First-principles data

Q: What does DFT-r2SCAN give for La5O4(TeO3)2Cl3 (C2/m)?
A: The convex hull distance ΔE_hull is 0.0 meV atom⁻¹, the energy of cohesion is 5.74 eV atom⁻¹, the D_calc is 5.24 g cm⁻³ and the SOC-corrected formation energy is -2.906 eV atom⁻¹.

Q: What does DFT-HSE06 give for Sr on Y's site in cubic Y2O3 (Ia-3) (site 8a at 0 0 0) (remark: further charges may be stable)?
A: The emission linewidth at 300 K for electron capture by the 0 charge state is 0.66 eV.

Task: estimate the r2SCAN+U result for Mg1 O12 P3 Ti1 V1 (#9).
Answer: convex hull distance ΔE_hull 9 meV atom⁻¹ and D_calc 3.13 g cm⁻³

Task: estimate the r2SCAN + SOC result for Pd14AgAu (Amm2).
Answer: m_orb(Au) for M ∥ b 0.034 Bohr magnetons and μ_orb of Au (spins ∥ c) 0.023 Bohr magnetons

Task: estimate the DFT-r2SCAN result for La3 Ni4 Zn2 (#12).
Answer: shear modulus of elasticity 24.2 GPa, E 66.1 GPa, lateral contraction ratio ν 0.37, D_calc 7.47 g cm⁻³, hydrostatic bulk modulus 81.5 GPa and universal anisotropy 0.61

Task: estimate the r2SCAN+rVV10 result for As1 Au1 Te2 (#123).
Answer: E_f 0.03 eV atom⁻¹

Task: estimate the r2SCAN shifted to the HSE06 gap + SOC result for Bi2 Br2 Se1 Te1 (#156).
Answer: RI (long-wavelength limit) 3.32, optical permittivity ε_opt 11.0, refractive index n (λ = 589 nm) 3.66, birefringence in the long-wavelength limit 0.489, birefringence at 589 nm 0.364 and optical absorption edge at 1 μm⁻¹ (direct transitions only) 0.70 eV

Q: What does r2SCAN + SOC give for CB electrons in zirconium phosphite (#147)?
A: The thermoelectric power at 600 K and a carrier density of 1e+18 cm⁻³ is -666 uV/K, the thermoelectric power at 600 K and a carrier density of 1e+19 cm⁻³ is -468 uV/K, the thermoelectric power at 600 K and a carrier density of 1e+20 cm⁻³ is -278 uV/K and the thermoelectric power at 600 K and a carrier density of 1e+21 cm⁻³ is -136 uV/K.